Simulation summary

r2SCAN+rVV10 gives monoclinic CsLiHfSe<sub>3</sub> (P2<sub>1</sub>/m) a field gradient Vzz (Cs) of -7.52 ×10²¹ V/m², a field gradient's asymmetry (Cs) of 0.84, a quadrupole coupling size (Cs) of 0.624 MHz, a highest NQR line (Cs) of 0.123 MHz, a field gradient Vzz (Li) of 0.023 ×10²¹ V/m² and a field gradient's asymmetry (Li) of 0.54.
r2SCAN meta-GGA gives orthorhombic La<sub>5</sub>Rh<sub>2</sub>In<sub>2</sub> (Cmce) a field gradient Vzz (Rh) of -16.2 ×10²¹ V/m², a field gradient's asymmetry (Rh) of 0.61, a field gradient Vzz (In) of 15.1 ×10²¹ V/m², a field gradient's asymmetry (In) of 0.28, a quadrupole coupling size (In) of 281 MHz and a highest NQR line (In) of 46.6 MHz.
r2SCAN meta-GGA predicts that LaSn (Cmcm) has a field gradient Vzz (Sn) of -16.8 ×10²¹ V/m² and a field gradient's asymmetry (Sn) of 0.33.
r2SCAN+rVV10 predicts that orthorhombic K<sub>3</sub>ScP<sub>2</sub> (Ibam) has a field gradient Vzz (Sc) of -3.01 ×10²¹ V/m², a field gradient's asymmetry (Sc) of 0.28, a quadrupole coupling size (Sc) of 16.0 MHz, a highest NQR line (Sc) of 3.40 MHz, a field gradient Vzz (P) of 2.08 ×10²¹ V/m² and a field gradient's asymmetry (P) of 0.10.
r2SCAN meta-GGA predicts that monoclinic Mn<sub>3</sub>Ga<sub>2</sub>Al<sub>2</sub> (C2/m) has a field gradient Vzz (Ga) of 4.74 ×10²¹ V/m², a field gradient's asymmetry (Ga) of 0.70, a quadrupole coupling size (Ga) of 19.6 MHz, a highest NQR line (Ga) of 10.6 MHz, a field gradient Vzz (Al) of 0.62 ×10²¹ V/m² and a field gradient's asymmetry (Al) of 0.14.
r2SCAN+rVV10 predicts that C8H6CaO5 (P21/c) has a field gradient Vzz (Ca) of 1.64 ×10²¹ V/m², a field gradient's asymmetry (Ca) of 0.19, a quadrupole coupling size (Ca) of 1.61 MHz and a highest NQR line (Ca) of 0.345 MHz.
r2SCAN+rVV10 gives rhombohedral C<sub>6</sub>H<sub>12</sub>PN<sub>3</sub> (R3m) a field gradient Vzz (P) of -10.4 ×10²¹ V/m², a field gradient's asymmetry (P) of 0.00, a field gradient Vzz (N) of -10.3 ×10²¹ V/m², a field gradient's asymmetry (N) of 0.08, a quadrupole coupling size (N) of 5.09 MHz and a highest NQR line (N) of 3.92 MHz.
r2SCAN+U gives tetragonal Fr<sub>2</sub>FeF<sub>6</sub> (I4/mmm) a field gradient Vzz (Fr) of -0.47 ×10²¹ V/m², a field gradient's asymmetry (Fr) of 0.00, a field gradient Vzz (Fe) of 8.93 ×10²¹ V/m² and a field gradient's asymmetry (Fe) of 0.00.
r2SCAN meta-GGA predicts that orthorhombic Cu<sub>8</sub>AlSi<sub>2</sub> (Immm) has a field gradient Vzz (Al) of -1.49 ×10²¹ V/m², a field gradient's asymmetry (Al) of 0.50, a quadrupole coupling size (Al) of 5.30 MHz, a highest NQR line (Al) of 1.52 MHz, a field gradient Vzz (Si) of 2.04 ×10²¹ V/m² and a field gradient's asymmetry (Si) of 0.86.
r2SCAN meta-GGA gives FeNi2Zn (Cmmm) a field gradient Vzz (Zn) of 1.98 ×10²¹ V/m², a field gradient's asymmetry (Zn) of 0.07, a quadrupole coupling size (Zn) of 5.86 MHz and a highest NQR line (Zn) of 1.75 MHz.
r2SCAN meta-GGA predicts that hexagonal Ni<sub>3</sub>Al<sub>2</sub> (P6<sub>3</sub>/mmc) has a field gradient Vzz (Ni) of -3.14 ×10²¹ V/m², a field gradient's asymmetry (Ni) of 0.07, a quadrupole coupling size (Ni) of 12.3 MHz and a highest NQR line (Ni) of 6.15 MHz.
r2SCAN meta-GGA gives Rb2Nb3O5Cl7 (C2/c) a field gradient Vzz (Rb) of -2.00 ×10²¹ V/m², a field gradient's asymmetry (Rb) of 0.99, a quadrupole coupling size (Rb) of 6.46 MHz and a highest NQR line (Rb) of 3.72 MHz.